Calculated properties

Crystal & Space group & Method & Remark & Result \\
\hline
NdCr2Si2 & I4/mmm & r2SCAN & - & wavelength (dip in reflectance) 460 nm; reflectance (dip in reflectance) 44 % \\
tetragonal Pt5 Rh4 Ru1 & P4/mmm & r2SCAN & - & calculated band gap 0.00 eV \\
orthorhombic As2 Fe1 O1 & Pmc2$_{1}$ & HSE06 & - & calculated band gap 1.56 eV \\
La2Rh2Sn & C2/c & r2SCAN & metallic, and in good metals electrons carry most of the heat & bulk over shear modulus 4.02; longitudinal sound speed 3.79 km/s; transverse sound speed 1.64 km/s; mean sound speed 1.85 km/s; Debye temperature 192 K; minimum lattice thermal conductivity 0.48 W/(m K) \\